Computed values

Formula, Symmetry, System, Method, Result, expt.
RbCu2TaS4, Ama2, -, "r²SCAN with independent particles and HSE06's gap, at long wavelengths", long-wavelength birefringence in the independent-particle approximation 0.111; independent-particle refractive index in the long-wavelength limit 2.26, -
rock-salt ZnO, Fm-3m, -, DFT (PBEsol), shear modulus (VRH average) 69.57 GPa; E_VRH 185.8 GPa; ΔE relative to the WZ phase 110.5 meV/atom; VRH Poisson's ratio 0.336; longitudinal sound speed in the polycrystalline material 6.360 km s⁻¹, "ZnO (P63mc): shear modulus = 44.2 GPa, Young's modulus = 127 GPa (ceramic, 298 K, extrapolated to zero porosity); ZnO (hexagonal, point group 6mm, P63mc): longitudinal speed of sound = 6400 m/s (single crystal, extensional mode); ZnO (wurtzite, P63mc): Poisson's ratio = 0.35 (Voigt average from measured single-crystal stiffnesses)"
LaAgCdP2, "P3m1, No. 156", -, r²SCAN+rVV10, minimum optical phonon frequency at q = 0 71 cm⁻¹; highest Γ-point phonon frequency including LO–TO splitting 296 cm⁻¹, -
MnCl2, Cm, -, DFT (PBE), maximum on-site magnetic moment 4.33 Bohr magnetons; Js 0.00 T; magnetic energy difference ΔE = E_other − EFM (lowest-energy other order) -33 meV per magnetic atom, -
RhBO3, "R-3c, No. 167", "temperature: 300, grain: 20", "Boltzmann equation in PET-MAD, on a structure that the potential relaxed and DFT didn't", "proportion of lattice thermal conductivity due to interband phonon tunnelling at 300 K (Boltzmann transport, machine-learned interatomic potential) 1 %; fractional four-phonon scattering rate Γ4/Γ_tot of heat-carrying phonons at 300 K from the Boltzmann transport equation (BTE) using an ML interatomic potential 3 %; phonon MFP at 50% of cumulative κL at 300 K from the Boltzmann transport equation with an MLIP 134.0 nm; mean phonon thermal conductivity κph at 300 K and 20 nm grain size from the Boltzmann transport equation with a machine-learned interatomic potential 11.07 W/(m K)", -
ZnCH2F4, "F-43m, No. 216", -, DFT (r2SCAN), V/N 11.3 Å³/atom, -
CuGaF6, P321, -, "a learned potential, on a structure that the potential relaxed and DFT didn't", "mean atomic volume of the structure optimised with a machine-learned potential and not with DFT 10.93 Å³/atom; formation energy from a machine-learning potential on its own relaxed structure without DFT relaxation -2.109 eV/atom; MLP-predicted formation energy with respect to competing phases for a structure relaxed by the MLP only, without DFT 46 meV/atom", -
GeBi2Te4, "R-3m, No. 166", "2D sheet, 1L nanosheet", rev-vdW-DF2, cleavage energy 0.33 J m-2, -
Co2ScSi2, "I4/mmm, No. 139", -, SCAN, V/N 13.2 Å³/atom, -
Si3As4O12, "R3, No. 146", -, DFT (r2SCAN), calculated density 3.06 g cm⁻³; energy relative to the most stable decomposition products 63 meV/atom; cohesive energy 5.17 eV/atom, -
ZrVO3(PO4), "P213, No. 198", -, DFT (r2SCAN), optical permittivity ε_opt 3.30; min. optical phonon freq. 51 cm⁻¹; highest Γ-point phonon frequency including LO–TO splitting 1212 cm⁻¹; maximum refractive index n over all polarization directions 1.82; maximum principal value of the zirconium Born effective charge tensor 6.83 e, -
Cs2NaInCl6, Fm-3m, -, HSEsol, V/N 28.8 Å³/atom, -